Computed values

According to PBE, antifluorite Rb2Se has a unit cell volume of 534.8 Å³, a number of atoms in the cell of 12 and a volume per atom of 44.57 Å³. At the r²SCAN+rVV10 level, MoPdSe4 [P2/m, no. 10] shows a unit cell volume of 126.9 Å³, a number of formula units Z of 1 and a volume per atom of 21.15 Å³.